Simulation summary

DFT-r2SCAN gives Ca2Cu2Zn15 [R-3m] an occupation n_3d per Cu atom of 9.8, a centre of gravity of the occupied Cu 3d states with respect to the Fermi energy of -3.03 eV, an occupation n_3d per Zn atom of 10 and a centre of gravity of the occupied Zn 3d states with respect to the Fermi energy of -7.75 eV.

DFT-r2SCAN predicts that tetragonal ThSiS4 [I41/acd] has a magnetic moment per atom of 0.0 μ_B/atom.

r2SCAN+rVV10 with HSE06 band edges predicts that a Pd(111) coating on baryte-structured BaSO4(001) has a Schottky barrier height for electrons of 4.56 eV.

DFT-r2SCAN gives tetragonal Pd2CuAl [P4/mmm] an ε2^inter(0.5 eV) of 37, an ε2^inter(0.75 eV) of 73, an ε2^inter(1 eV) of 24, an ε2^inter(1.25 eV) of 19, an ε2^inter(1.5 eV) of 16 and an ε2^inter(2 eV) of 14.

r2SCAN+SOC gives rhombohedral Ta2Ru3Si2 [R3m] a VB spin splitting of 22 meV, a spin-splitting coefficient αVB of 0.17 eV Å, an energy separation of the spin-split conduction bands of 0.00 meV and a spin-splitting parameter α of the conduction band of 0.14 eV Å.

DFT-r2SCAN gives hexagonal BABF [P-62c] an E_f of -3.5 eV per atom.

DFT-r2SCAN gives Ni3CuAl4 [P4/mmm] a Re εr at 633 nm wavelength of 6.6 and an imaginary part of the dielectric function at 633 nm of 13.

DFT (LDA) gives monoclinic Pb2YNbO6 [C2/m] ((001)-plane biaxial strain: +2.4%) a volume per atom of 14 Å³ per atom.

DFT-r2SCAN gives triclinic Li2Cu5Si4O14 [P-1] an elastic stiffness C44 of 71.4 GPa, an elastic stiffness C55 of 52.8 GPa, an elastic stiffness C66 of 62.7 GPa, an elastic stiffness C14 of -1.6 GPa, an elastic stiffness C15 of -9.9 GPa and an elastic stiffness C16 of 40.8 GPa.

DFT-r2SCAN predicts that rhombohedral K3TaSeTe3 [R3m] (uniaxial strain ε = -0.5% along [0001]) has a harmonic average of the effective mass of holes over crystal directions of 0.711 m0.

DFT-HSE06 gives Zr_Si in amorphous SiO2 (avg. over sites) (remark: this method failed its lab check; a learned potential made the glass; HSE06 spreads holes too much in silica) a charge-state transition level (+1/0) referenced to the VBM of 0.08 eV, a charge-state transition level (+1/0) under the CBM of 7.41 eV, a charge-state transition level (0/-1) referenced to the VBM of 7.13 eV and a charge-state transition level (0/-1) under the CBM of 0.36 eV.

r2SCAN with HSE06 band edges gives Zr_La in orthorhombic lanthanum gallate (defect formation energy minimized over growth conditions) an E_form (EF at midgap) of 1.01 eV.

r2SCAN+rVV10 with HSE06 band edges gives RbO(001) (Immm) deposited on CuInS2(101) (I-42d) a ΔEv (RbO relative to CuInS2) of 0.00501 eV and a ΔEc (RbO relative to CuInS2) of 2.32 eV.

DFT-r2SCAN predicts that tetragonal TiPdCuAu [I-4m2] has a volume dependence of the magnetic moment, ∂ln m/∂ln V of 1.38 and a B of 171 GPa.

DFT (LDA) predicts that tetragonal Sc2Rh4Zn2B [I4/mmm] has a DOS within ~0.2 eV of EF of 0.419 states/eV per atom.

rVV10 predicts that orthorhombic silicon diselenide [Ibam] (under an applied pressure of 6 GPa) has a lowest ω_opt(Γ) (< 0 if imaginary) of 93.25 1/cm.

DFT-r2SCAN predicts that rhombohedral ScZr3F15 [R-3c] (T/K = 600) has an a-axis lattice thermal conductivity of a single 100 nm grain of 1.8 W/mK, a b-axis lattice thermal conductivity of a single 100 nm grain of 1.8 W/mK and a c-axis κph within one 100 nm crystallite of 2.3 W/mK.

DFT-HSE06 gives Ta3PdZn2 [P4/mmm] an elastic modulus C33 of 263.2 GPa, an elastic modulus C44 of 134.2 GPa, a Poisson's ratio (Voigt–Reuss–Hill average) of 0.286, a polycrystalline longitudinal elastic wave velocity vl of 4.693 km/s, a speed of sound (shear waves, polycrystal) of 2.571 km/s and an elastic Debye temperature θD of 338.9 K.

r2SCAN+U gives trigonal NaBaPuCl6 [P-31c] a mean Bader atomic volume of sodium of 9.2 Å3, a mean Bader atomic volume of barium of 28.8 Å3, a mean Bader atomic volume of plutonium of 20.5 Å3 and a mean Bader atomic volume of chlorine of 37.3 Å3.

r2SCAN+rVV10 predicts that orthorhombic K2As3 [Fmmm] has a m*_DOS (electrons) of 2.4 m0, a conduction band effective density of states Nc at 300 K of 9.2e+19 cm^-3, a CB1–CB2 separation of 0.00 eV, an effective mass of holes of 0.55 m0, a mdh* of 0.65 m0 and a hole effective density of states (Nv) at 300 K of 1.3e+19 cm^-3.

DFT-r2SCAN predicts that LiTaSeS [P63mc] has a m*_DOS (electrons) of 1.7 m0, a conduction band effective density of states Nc at 300 K of 5.7e+19 cm^-3, a CB1–CB2 separation of 0.56 eV, an effective mass of holes of 0.62 m0, a mdh* of 0.62 m0 and a hole effective density of states (Nv) at 300 K of 1.2e+19 cm^-3.

SOGGA predicts that tetragonal MgZn2S2Se [I-4m2] has an elastic modulus C13 of 57.86 GPa, an elastic modulus C33 of 89.04 GPa, an elastic modulus C44 of 34.84 GPa, a Poisson's ratio (Voigt–Reuss–Hill average) of 0.335, a polycrystalline longitudinal elastic wave velocity vl of 5.117 km/s and a speed of sound (shear waves, polycrystal) of 2.547 km/s.

DFT-r2SCAN gives La2PdPtAu [P21/m] a ρλ along the worst axis of 30.7 ×10⁻¹⁶ Ω m².

r2SCAN shifted to the HSE06 gap gives tetragonal AgCuHgSiSe4 [I-4] a calculated energy difference ΔE (absorption onset minus band gap) of 0.02 eV, a lowest photon energy with direct absorption coefficient α_dir ≥ 10 μm⁻¹ of 1.84 eV, a direct optical absorption coefficient α at λ = 589 nm of 13 per μm and a photovoltaic efficiency limit of a 0.5 μm film from direct optical transitions of 26.9 %.

r2SCAN+rVV10 gives orthorhombic FrAgCl2 [Cmcm] an electron effective mass m* of 0.35 m0.

MACE-MPA-0 (machine-learned potential) predicts that trigonal Fe2AlSi2 [P-3m1] has an E_f of -0.4 eV per atom.

DFT-HSE06 predicts that rhombohedral Bi3Zn2Ta3O14 [R-3m] has a high-frequency dielectric constant of 5.47, a refractive index n of 2.34, an optical birefringence of 0.076, a R (below Eg) of 0.161 and an electronic dipole polarizability of 40.4 Å³ per formula unit.

r2SCAN+rVV10 gives monoclinic C10H2F4 [P21/c] a mean Bader atomic volume of carbon of 11.0 Å3, a mean Bader atomic volume of hydrogen of 5.1 Å3 and a mean Bader atomic volume of fluorine of 14.8 Å3.

DFT-r2SCAN gives hexagonal CaLaCo4Si2 [P-6m2] a main component Vzz of the EFG tensor at Ca of -4.64 ×10²¹ V/m², a quadrupole asymmetry parameter for calcium of 0.00, a Ca quadrupolar coupling constant CQ (absolute value) of 4.58 MHz, a max. NQR freq. (Ca) of 0.982 MHz, a main component Vzz of the EFG tensor at La of -19.9 ×10²¹ V/m² and a quadrupole asymmetry parameter for lanthanum of 0.00.

r2SCAN+U predicts that monoclinic CuFeAlO4 [P21] has a vibrational Helmholtz free energy at 50 K of 73 meV per atom, a vibrational Helmholtz free energy at 100 K of 72 meV per atom, a vibrational Helmholtz free energy at 200 K of 65 meV per atom, a vibrational Helmholtz free energy at 298 K of 52 meV per atom, a vibrational Helmholtz free energy at 600 K of -24 meV per atom and a vibrational Helmholtz free energy at 1000 K of -179 meV per atom.

PET-OMat-S+D3(BJ) (machine-learned potential) gives triclinic CuAg3Zn2Si2S8 [P1] a Voigt–Reuss–Hill shear modulus of 21.91 GPa, a VRH-averaged elastic modulus E of 59.69 GPa, a highest zone-center phonon frequency of the computed cell of 529.2 1/cm, a mixing energy relative to Cu2ZnSiS4 and Ag2ZnSiS4 in the Pmn21 structure of 9.891 meV per atom, a Poisson's ratio (Voigt–Reuss–Hill average) of 0.362 and a polycrystalline longitudinal elastic wave velocity vl of 4.806 km/s.

PET-MAD-S 1.6 (machine-learned potential) gives V5Ir4Pd [P4/mmm] (remark: without LO-TO splitting) a top zone-centre optical mode of 256 1/cm.